According to GGA-PBEsol, Ca5NbO6 [C2/m] has a conventional cell volume (24 atoms) of 305.5 Å³. According to r²SCAN+rVV10, RbSH [P2_1/m, No. 11] has a conventional cell volume (6 atoms) of 153.6 Å³.